First-principles data

Q: What does r²SCAN give for PdSn(BO₃)₂ (space group P1̄)?
A: The elastic constant (C11) is 374 GPa, the elastic constant (C12) is 118 GPa, the elastic constant (C13) is 120 GPa, the elastic constant (C22) is 218 GPa, the elastic constant (C23) is 95.6 GPa and the elastic constant (C33) is 167 GPa.

Task: estimate the r²SCAN result for CsZnTlF4 (space group I4mm).
Answer: lowest optical phonon at the zone centre (negative if imaginary) 36.44 cm⁻¹

Task: estimate the r2SCAN, against HSE06's band edges result for interstitial Ga in In4GeS4 (space group Pa-3).
Answer: defect's deepest level, from the nearer band edge 0.97 eV

Q: What does r2SCAN+DMFT at 600 K with a fixed double counting give for Mo₃N₂ (space group R3̄m)?
A: The magnetic ions' share of the states at the poorer edge of the gap by DMFT, taken as 0 if there is no gap or a wide band sets it is 0.00 %.

Task: estimate the r²SCAN result for the (112) surface of PrCoSbH (space group P4/nmm).
Answer: surface energy 0.95 J/m²

Q: What does r²SCAN give for NbMoRhIr (space group Pmmm)?
A: The electrons per atom (filled shells, Ir 5d) is 7.8 and the band centre from the Fermi level (filled shells, Ir 5d) is -3.26 eV.

Q: What does r2SCAN+rVV10 give for Cs₂SeBr₄Cl₂ (space group I4/mmm) (at 300 K)?
A: The median free path (heat carriers) is 7.0 nm, the median speed (heat carriers) is 1.5 km/s and the median lifetime (heat carriers) is 4.2 ps.

Q: What does r²SCAN give for Fe₅NiAl₆ (space group Cmmm)?
A: The states at the Fermi level per eV per atom of its element (Fe 3d) is 0.71, the states at the Fermi level per eV per atom of its element (Ni 3d) is 0.25 and the states at the Fermi level per eV per atom of its element (Al 3p) is 0.13.

Task: estimate the r2SCAN+D3(BJ) result for a 2D sheet of TaWS₂Se₂ (space group Cm) (3 layers).
Answer: density of states within about 0.2 eV of the Fermi level 0.429 states/eV per atom

Task: estimate the rVV10 result for PtTeSe₄ (space group C2/m).
Answer: mean spacing of the layers 5.330 Å

Task: estimate the HSE06 + SOC result for holes in the valence band of Cu₂ZnSiSeS₃ (space group Cm).
Answer: Seebeck coefficient at 300 K (doping 1e+18 per cm³) 513 μV/K, Seebeck coefficient at 300 K (doping 1e+19 per cm³) 320 μV/K, Seebeck coefficient at 300 K (doping 1e+20 per cm³) 165 μV/K and Seebeck coefficient at 300 K (doping 1e+21 per cm³) 89 μV/K

Q: What does r²SCAN give for the 121Sb Mössbauer spectrum of MgV2Ir3Sb3 (space group Cc)?
A: The mean isomer shift against InSb is 2.83 mm/s.

Task: estimate the r²SCAN result for Ca₂Pd₆Sb₃ (space group P6̄2m).
Answer: resistivity times mean free path along worst axis 38.2 ×10⁻¹⁶ Ω m²

Task: estimate the r²SCAN result for Y₆C₂OSe₃ (space group C2/m).
Answer: colour CIELAB (L*) 59, colour CIELAB (a*) -6, colour CIELAB (b*) 2 and colour CIELAB (C*) 6

Q: What does r²SCAN give for Y₃CoNi₃ (space group C2/m)?
A: The nearest neighbours (Co–Ni) is 2.28 Å, the nearest neighbours (Ni–Ni) is 2.36 Å, the nearest neighbours (Y–Ni) is 2.84 Å and the nearest neighbours (Y–Co) is 2.89 Å.

Q: What does r2SCAN+U give for MnCrSbF₆ (space group C2/c)?
A: The elastic constant (C46) is 2.5 GPa.